Calculated properties

Calculations on cubic potassium tantalate with r2SCANh yield a cell volume V (Z = 1) of 63.10 Å³.

Calculations on CsKSnI6 [I-4] with r2SCAN+rVV10 yield a cell volume V of 761.2 Å³ and a number of atoms in the cell of 18.

With PET-MAD-S 1.6 (machine-learned potential), we obtain for K4ScTaCl12 [R-3m] a cell volume V (hexagonal axes) of 1547 Å³ and a number of atoms in the cell of 54.

Calculations on Hg7Se6Te [R3m] with MACE-MPA-0+D3(BJ) (machine-learned potential) yield a cell volume V (hexagonal axes) of 1283 Å³ and a number of atoms in the cell of 42.

Calculations on Ca2Cu2Si [C2/c] with r2SCAN meta-GGA yield a cell volume V of 390.2 Å³, a number of formula units Z of 4 and a volume per atom of 19.51 Å³.

With DFT-LDA, we obtain for ruthenium(III) oxide [C2/c] a cell volume V (Z = 4) of 201.2 Å³.

Calculations on orthorhombic BaZn2As2 with r2SCAN meta-GGA yield a cell volume V of 463.2 Å³ and a number of formula units Z of 4.

With MACE-MPA-0 (machine-learned potential), we obtain for B2CS [I-42d] a cell volume V of 148.0 Å³ and a number of atoms in the cell of 16.

Calculations on Y4AsN3 [Pm-3m] with HSE12 yield a cell volume V of 138.7 Å³ and a number of atoms in the cell of 8.

With SevenNet-l3i5 (machine-learned potential), we obtain for Hf3ZrO8 [P21] a cell volume V of 284.0 Å³ and a number of formula units Z of 2.

With DFT (PBEsol), we obtain for HfSn3O8 [Cm] a cell volume V (24 atoms) of 341.0 Å³ and a volume per atom of 14.21 Å³.

With r2SCAN meta-GGA, we obtain for In2Al4P3Sb3 [P3m1] a cell volume V of 318.1 Å³ and a number of formula units Z of 1.

Calculations on HfSnO4 [Cmmm] with WC yield a cell volume V of 150.2 Å³ and a number of atoms in the cell of 12.

With DFT (PBEsol), we obtain for Cd5S2Se3 [I4/mmm] a cell volume V of 427.1 Å³, a number of formula units Z of 2 and a volume per atom of 21.35 Å³.

Calculations on D03 triiron aluminide with revTPSS yield a cell volume V of 182.4 Å³ and a number of atoms in the cell of 16.

Calculations on Lu2Co(SO4)2(TeO3)2 [P-1] with r2SCAN+U yield a cell volume V (21 atoms) of 297.8 Å³.